First-principles data

Experiment gives VOF3 (phase not stated) a density of 2.459 g/cm³ (293 K, pycnometry). Calculations on VOF3 (Imm2) with r2SCAN+D4 yield a density of 3.26 g/cm³ and an energy above competing phases of 11 meV/atom.

Experiment gives NbO2F (cubic, Pm-3m) a density of 4 g/cm³ (298 K). With r2SCAN+rVV10, we obtain for NbO$_2$F (P4/mmm, tetragonal) a density of 3.96 g/cm³ and a cohesive energy of 6.29 eV/atom.

As measured, CdAl2S4 (I-4) has a density of 3.06 g/cm³ (thiogallate). With DFT-PBE, we obtain for defect chalcopyrite CdAl$_2$S$_4$ a density of 3.00 g/cm³, an energy above competing phases of -31 meV/atom and a cohesive energy of 3.82 eV/atom.

Calculations on SrCu$_2$P$_2$ (I4/mmm, tetragonal) with DFT (r2SCAN) yield a density of 5.51 g/cm³ and a states at Fermi level of 0.22 per eV per atom.

Calculations on RhPtAl2 (P4/mmm) with DFT (r2SCAN) yield a density of 10.59 g/cm³, a cohesive energy of 5.66 eV/atom and a states at Fermi level of 0.236 per eV per atom.

Calculations on Ta$_3$Os (Pm$\bar{3}$n, cubic) with DFT-PBE yield a density of 17.67 g/cm³, an energy above competing phases of -125 meV/atom, a cohesive energy of 8.53 eV/atom and a states at Fermi level of 0.65 per eV per atom.

Calculations on LiAgO$_2$ (C2/m, monoclinic) with DFT (r2SCAN) yield a density of 5.64 g/cm³, an energy above competing phases of 36 meV/atom and a cohesive energy of 3.39 eV/atom.

With DFT (r2SCAN), we obtain for double perovskite LiBa2ReO6 (Fm-3m) a density of 6.99 g/cm³, an energy above competing phases of -89 meV/atom and a cohesive energy of 5.62 eV/atom.